First-principles data

Formula & Space group & Method & Total magnetization [μB per formula unit] \\
\hline
LaCu2InO5 & Pnma & r²SCAN & 0.00 \\
magnesium chromium oxide (Mg$_5$Cr$_2$O$_7$) & P3m1, No. 156 & r2SCAN+U & 0.00 \\